Within r2SCAN, Al1 Au4 Mg2 Y1 (space group R-3m) is found to have a conventional cell volume (hexagonal axes) of 452.9 Å³ and a number of atoms in the cell of 24.

LaScSe3 (space group Pnma) was studied in HSE06, where its conventional cell volume (20 atoms) equals 497.6 Å³.

Within r2SCAN, B2 Pt6 Sr1 (space group P6/mmm) is found to have a conventional cell volume of 150.8 Å³, a number of atoms in the cell of 9 and a volume per atom of 16.75 Å³.

Ba2 Ir1 O6 Sr1 (space group C2/m) was studied in r2SCAN, where its conventional cell volume (Z = 2) equals 313.4 Å³.

Au1 Ca1 Ir1 (space group Imma) was studied in PBEsol, where its conventional cell volume (Z = 4) equals 226.3 Å³ and its volume per atom equals 18.86 Å³.

Lu1 Sn1 Zn1 (space group P63/mmc) was studied in r2SCAN, where its conventional cell volume (Z = 4) equals 263.6 Å³.

Co1 Sb2 Sm1 (space group P4/nmm) was studied in PBEsol, where its conventional cell volume equals 178.8 Å³ and its number of formula units Z equals 2.

Within PET-OMat-S (machine-learned potential), Ag5 O6 Pb2 (space group P-31m) is found to have a conventional cell volume (Z = 1) of 205.9 Å³.

TiV3 (space group Cmmm) was studied in r2SCAN, where its conventional cell volume equals 116.0 Å³ and its number of formula units Z equals 2.

rock-salt hafnium nitride was studied in rVV10, where its conventional cell volume equals 95.56 Å³, its number of formula units Z equals 4 and its volume per atom equals 11.95 Å³.

Within rev-vdW-DF2, C1 Hf2 S2 (space group P-3m1) is found to have a conventional cell volume (5 atoms) of 88.75 Å³ and a volume per atom of 17.75 Å³.

Within PBEsol+D3(BJ), rock-salt aluminum arsenide (space group Fm-3m) is found to have a conventional cell volume of 140.1 Å³ and a number of formula units Z of 4.